DFT results

Compound; Space group; Functional; Result
tetragonal SrYIn2; P4/mmm; r²SCAN; "nearest neighbours (Y–In) 3.26 Å; nearest neighbours (Sr–In) 3.51 Å"
monoclinic Li4Co3V(PO4)4; Pm; r2SCAN+U; "nearest neighbours (P–O) 1.52 Å; nearest neighbours (Co–O) 2.05 Å; nearest neighbours (Li–O) 2.07 Å; nearest neighbours (V–O) 2.12 Å"
monoclinic La3Pt4Ge2; C2/m; r²SCAN; "nearest neighbours (Pt–Ge) 2.45 Å; nearest neighbours (La–Pt) 3.17 Å"
La3Pt4Si2; C2/m; r²SCAN; "nearest neighbours (Pt–Si) 2.38 Å; nearest neighbours (La–Pt) 3.13 Å"
La3MnBi5; P63/mcm; r2SCAN+rVV10; "nearest neighbours (Mn–Bi) 2.96 Å; nearest neighbours (Bi–Bi) 3.25 Å; nearest neighbours (La–Bi) 3.25 Å"
monoclinic Na2AgGdBr6; C2; r2SCAN+rVV10; "nearest neighbours (Gd–Br) 2.83 Å; nearest neighbours (Ag–Br) 2.87 Å; nearest neighbours (Na–Br) 2.92 Å"
UHTe2; R3m; r2SCAN+rVV10; "nearest neighbours (U–H) 2.27 Å; nearest neighbours (U–Te) 3.05 Å"
monoclinic Ca2MgScSe4; P2/m; r²SCAN; "nearest neighbours (Mg–Se) 2.76 Å; nearest neighbours (Sc–Se) 2.77 Å; nearest neighbours (Ca–Se) 2.91 Å"
CaCoSi4O10; Ccce; r2SCAN+U; "nearest neighbours (Si–O) 1.59 Å; nearest neighbours (Co–O) 1.98 Å; nearest neighbours (Ca–O) 2.35 Å"
Cs3Fe2I8; C2/m; r2SCAN+U+rVV10; "nearest neighbours (Fe–I) 2.59 Å; nearest neighbours (Cs–I) 3.70 Å"
tetragonal Ni9Ge2As; P4/mmm; r²SCAN; "nearest neighbours (Ni–Ge) 2.49 Å; nearest neighbours (Ni–As) 2.50 Å; nearest neighbours (Ni–Ni) 2.50 Å"
monoclinic BaCu2(TeO3)2Cl2; P21; r2SCAN+U; "nearest neighbours (Te–O) 1.88 Å; nearest neighbours (Cu–O) 1.93 Å; nearest neighbours (Cu–Cl) 2.34 Å; nearest neighbours (Ba–O) 2.58 Å"
Zr2AuZn3; Fmmm; r²SCAN; "nearest neighbours (Zn–Zn) 2.49 Å; nearest neighbours (Au–Zn) 2.60 Å; nearest neighbours (Zr–Zn) 2.95 Å; nearest neighbours (Zr–Au) 2.97 Å"
rhombohedral CaTcF6; R-3; r²SCAN; "nearest neighbours (Tc–F) 1.94 Å; nearest neighbours (Ca–F) 2.25 Å"
monoclinic CuMnSe4; P21/c; r²SCAN; "nearest neighbours (Se–Se) 2.36 Å; nearest neighbours (Cu–Se) 2.58 Å; nearest neighbours (Mn–Se) 2.65 Å"
tetragonal Zr5MnRu4; P4/mmm; r²SCAN; "nearest neighbours (Zr–Ru) 2.81 Å; nearest neighbours (Zr–Mn) 2.90 Å"
K2CaMnCl6; R-3; r2SCAN+U+rVV10; "nearest neighbours (Mn–Cl) 2.53 Å; nearest neighbours (Ca–Cl) 2.69 Å; nearest neighbours (K–Cl) 3.11 Å"
orthorhombic ScMn6Fe6; Immm; r²SCAN; "nearest neighbours (Fe–Fe) 2.38 Å; nearest neighbours (Mn–Mn) 2.46 Å; nearest neighbours (Mn–Fe) 2.50 Å; nearest neighbours (Sc–Mn) 2.93 Å"
trigonal Mg3Ni9C2P; P-3m1; r²SCAN; "nearest neighbours (Ni–C) 1.84 Å; nearest neighbours (Ni–P) 2.20 Å; nearest neighbours (Mg–Ni) 2.59 Å"
Na4CaGe2Se6; C2; r2SCAN+rVV10; "nearest neighbours (Ge–Se) 2.36 Å; nearest neighbours (Na–Se) 2.94 Å; nearest neighbours (Ca–Se) 2.96 Å"
monoclinic Sr2InWO6; P21/c; r2SCAN+U; "nearest neighbours (W–O) 1.92 Å; nearest neighbours (In–O) 2.13 Å; nearest neighbours (Sr–O) 2.49 Å"
CsLiCe2S4; Cmcm; r2SCAN+rVV10; "nearest neighbours (Li–S) 2.41 Å; nearest neighbours (Ce–S) 2.82 Å; nearest neighbours (Cs–S) 3.47 Å"
Zr3Br2Cl4; P3m1; r2SCAN+rVV10; "nearest neighbours (Zr–Cl) 2.61 Å; nearest neighbours (Zr–Br) 2.73 Å"
rhombohedral ZrTiN2; R-3m; r²SCAN; "nearest neighbours (Ti–N) 2.16 Å; nearest neighbours (Zr–N) 2.26 Å"